Simulation summary

We ran AM05 on TaTiPb2O6 in P4/mmm and found that its unit-cell volume is 126.5 Å³, its number of atoms in the cell is 10 and its volume per atom is 12.65 Å³. When AlCuSi2TeS5 in P2 is calculated with DFT (r2SCAN), the unit-cell volume (Z = 1) is 214.4 Å³. When Hf13Eu4N21 in C2/m is calculated with DFT (r2SCAN), the unit-cell volume (76 atoms) is 973.6 Å³. When LiSO3Br in C2/m is calculated with r2SCAN+rVV10, the volume of the conventional unit cell is 408.0 Å³ and the number of atoms in the cell is 24. We ran DFT (r2SCAN) on Ag3CoTi4 in P4/mmm and found that its volume of the unit cell (Z = 1) is 129.5 Å³. We ran TM on Ba3AsClBr2 in P4/mmm and found that its unit cell volume (7 atoms) is 276.3 Å³ and its volume per atom is 39.47 Å³. We ran rMS-RPBEl on Al3InAs2Sb2 in P3m1 and found that its volume of the conventional unit cell (8 atoms) is 223.6 Å³. When WPCl in P-6m2 is calculated with DFT (LDA), the conventional cell volume is 98.41 Å³ and the number of atoms in the cell is 6.